Computed values

Calculations on NiCu3In2 intermetallic (space group P-3m1) with AM05 yield a V/N of 14.1 Å^3/atom.